CB electrons in CsTbS2 (space group P63/mmc, No. 194) was studied in HSE06, where its (S²σ/τ)_max at room temperature equals 11 ×10¹⁰ W/(m K² s), its (S²σ/τ)_max at T = 600 K equals 30 ×10¹⁰ W/(m K² s) and its (S²σ/τ)_max at T = 900 K equals 51 ×10¹⁰ W/(m K² s).
Holes in NaSH (space group P21/m) was studied in r2SCAN + SOC, where its (S²σ/τ)_max at room temperature equals 29 ×10¹⁰ W/(m K² s), its (S²σ/τ)_max at T = 600 K equals 62 ×10¹⁰ W/(m K² s) and its (S²σ/τ)_max at T = 900 K equals 80 ×10¹⁰ W/(m K² s).